Simulation summary

r2SCAN predicts that Ag2SiS3 in #9 (uniaxial strain ε = -3% along [010]) has a lowest optical phonon at the zone centre (negative if imaginary) of 26.08 cm⁻¹, a mean electronic relative permittivity of 6.290 and a long-wavelength refractive index (mean over directions) of 2.508.

HSE06+D3(BJ) predicts that Lu2CCl2 in R-3m (at 3 GPa) has a lowest optical phonon at the zone centre (negative if imaginary) of 99.58 cm⁻¹.

PET-OMat-S (machine-learned potential) predicts that CdRu2Y3 in #123 has a lowest optical phonon at the zone centre (negative if imaginary) of 57.77 cm⁻¹.

GFN1-xTB (tight binding) predicts that BeTe in #164 (remark: doubtful: it relaxed to a cell whose proportions differ from the given one's by over 8%) has a lowest optical phonon at the zone centre (negative if imaginary) of 79.57 cm⁻¹.